According to r²SCAN, Li2GaGe (P63/mmc) has a volume of 17.3 Å³ per atom.
At the r²SCAN level, Mg5HgIn3Al (P4mm) shows a volume of 21.6 Å³ per atom.